Simulation summary

PET-OMat-S (machine-learned potential) run on Ga4Pd3Y (P4/mmm) finished: cell volume V (8 atoms) = 149.8 Å³
DFT (PBEsol) run on O6Pb2TiZr (Amm2) finished: cell volume V (20 atoms) = 269.5 Å³, volume per atom = 13.47 Å³
r2SCAN meta-GGA run on Ta6Mo5Pd (Immm) finished: cell volume = 398.2 Å³, number of formula units Z = 2, volume per atom = 16.59 Å³
r2SCAN meta-GGA run on HfS8Zr3 (Cmmm) finished: conventional cell volume = 485.4 Å³, number of formula units Z = 2
DFT (PBE) run on Al3MoTi4 (Im-3m) finished: unit cell volume = 257.9 Å³, number of atoms in the cell = 16
r²SCAN-L run on Hg3MgSeTe3 (Cm) finished: unit cell volume (16 atoms) = 545.9 Å³
MACE-MPA-0 (machine-learned potential) run on Y2CuS4 (I4/mmm) finished: unit cell volume (14 atoms) = 285.1 Å³
DFT (PBE) run on O3Pd2 (R-3c) finished: unit cell volume (hexagonal axes, 30 atoms) = 351.3 Å³, volume per atom = 11.71 Å³
DFT (PBEsol) run on B2IrPt2 (C2/m) finished: volume of the unit cell (Z = 4) = 237.9 Å³
r2SCAN meta-GGA run on Mo2Si (P-62m) finished: volume of the unit cell (Z = 3) = 131.2 Å³
PET-OMat-S (machine-learned potential) run on Ca2MgRh3 (R-3m) finished: unit cell volume (hexagonal axes, 18 atoms) = 342.1 Å³
r2SCAN meta-GGA run on YGe2 (Cmcm) finished: unit-cell volume = 257.9 Å³, number of atoms in the cell = 12, volume per atom = 21.49 Å³
r²SCAN+U+rVV10 run on Rb2MoSCl4 (C2/m) finished: conventional cell volume (Z = 4) = 880.6 Å³
DFT (PBEsol) run on Ir2SSb2Se (P21) finished: unit cell volume = 227.7 Å³, number of atoms in the cell = 12, volume per atom = 18.97 Å³
r²SCAN+D3(BJ)-ATM run on NbPt2Rh2VZn2 (C222) finished: conventional cell volume = 228.8 Å³, number of atoms in the cell = 16
r2SCAN meta-GGA run on ScIrRh6 (Fm-3m) finished: conventional cell volume (Z = 4) = 453.7 Å³, volume per atom = 14.18 Å³